compound	space group	case	theory	remark	result
tetragonal Zn2SnGeAs4(110) surface	I-4, #82	outermost layer ZnSnAs2, subsurface As, from the bulk band edges	DFT-HSE06	-	VBM depth below vacuum 5.18 eV
monoclinic Na2CuHgF6	P2_1/c, #14	-	r2SCAN+U	-	zz component of the Na electric-field-gradient tensor in its principal axis system -0.88 ×10²¹ V/m²; EFG asymmetry parameter η at the Na site 0.66; magnitude of e²qQ/h at the Na site 2.21 MHz; highest-frequency Na NQR line 1.19 MHz; zz component of the Cu electric-field-gradient tensor in its principal axis system -20.1 ×10²¹ V/m²; EFG asymmetry parameter η at the Cu site 0.02
chalcopyrite-type CuPN2	-	-	r2SCAN+D3(BJ)	-	energy at which optical absorption first reaches 10 per micrometre 3.521 eV; optical reflectivity at a wavelength of 589 nm 18.79 %; optical constant n at 589 nm 2.530; extinction coefficient k at 589 nm 0.000; optical constant n at 193 nm 2.205; extinction coefficient k at 193 nm 0.997
tetragonal K2TlFeO4	I-4, #82	-	PBEsol+SOC	not the ground state	max. atomic spin moment ms 3.755 Bohr magnetons; maximum absolute local orbital moment 0.011 Bohr magnetons
monoclinic Sr9Cu2Zn4O14	C2/m, #12	-	r2SCAN shifted to the HSE06 gap	-	E_onset (direct absorption, α = 1/μm) 4.11 eV; calculated absorption onset energy minus bandgap 0.48 eV; E_onset (direct absorption, α = 10/μm) 4.69 eV; direct optical absorption coefficient α at λ = 589 nm 0.00 per μm; limiting efficiency of a 0.5-micrometre-thick solar cell based on the direct absorption spectrum 0.1 %
Zr2SiAsSe2	P-4m2	-	r2SCAN+rVV10	-	unscreened Drude plasma energy 4.00 eV; lowest unscreened intraband plasma energy over electric-field directions 1.64 eV; lowest plasmon energy 19.37 eV; absorptance averaged over the solar spectrum in the opaque limit 53 %; T_vis of a 10 nm film 30 %; hyperbolic bandwidth 0.07 eV
trigonal Mg2CdP2	P3m1, #156	-	DFT-r2SCAN	-	V/N 20.0 Å^3/atom
orthorhombic CsPO3	Pnma, #62	-	DFT-r2SCAN	-	zz component of the Cs electric-field-gradient tensor in its principal axis system 8.70 ×10²¹ V/m²; EFG asymmetry parameter η at the Cs site 0.03; magnitude of e²qQ/h at the Cs site 0.721 MHz; highest-frequency Cs NQR line 0.155 MHz; zz component of the P electric-field-gradient tensor in its principal axis system -8.51 ×10²¹ V/m²; EFG asymmetry parameter η at the P site 0.53